| compound | space group | method | cohesive energy by the RPA [eV per atom] | formation energy by the RPA [eV per atom] |
|---|---|---|---|---|
| Al2ScB6 | P6/mmm, hexagonal | the RPA on formation and cohesion (on r²SCAN's orbitals) | 5.22 | -0.33 |